First-principles data

Within DFT-r2SCAN, K3Yb(BO3)2 (Pnnm) is found to have a NV (300 K) of 3.6e+20 cm⁻³, an energy offset ΔE to the next same-spin valence band of 0.00 eV and an energy separation between the spin-up and spin-down valence-band maxima of 0.02 eV. Cs2Hg2F7 (P-1) was studied in DFT-r2SCAN, where its NV (300 K) equals 2e+20 cm⁻³, its energy offset ΔE to the next same-spin valence band equals 0.47 eV and its energy separation between the spin-up and spin-down valence-band maxima equals 0.11 eV. PbPu(BO3)2 (R-3) was studied in DFT-r2SCAN, where its NV (300 K) equals 5.6e+20 cm⁻³, its energy offset ΔE to the next same-spin valence band equals 0.22 eV and its energy separation between the spin-up and spin-down valence-band maxima equals 0.65 eV. Within DFT-r2SCAN, Rb2TiOs3O12 (C2) is found to have a NV (300 K) of 2.5e+20 cm⁻³, an energy offset ΔE to the next same-spin valence band of 0.02 eV and an energy separation between the spin-up and spin-down valence-band maxima of 0.02 eV. RbNiCoCl6 (P312) was studied in r2SCAN+U+rVV10, where its NV (300 K) equals 5.2e+20 cm⁻³, its energy offset ΔE to the next same-spin valence band equals 0.00 eV and its energy separation between the spin-up and spin-down valence-band maxima equals 0.27 eV. Within DFT-r2SCAN, AmB4O8 (C2/c) is found to have a NV (300 K) of 2.8e+20 cm⁻³, an energy offset ΔE to the next same-spin valence band of 0.00 eV and an energy separation between the spin-up and spin-down valence-band maxima of 0.35 eV.